Simulation summary

Ga2Al4O8(O2) in Pnnm, orthorhombic / r²SCAN / total spin moment per formula unit: 0.00 μB
Ti4CoIrAl4 in P-1, triclinic / LDA / total magnetization per formula unit: 0.00 Bohr magnetons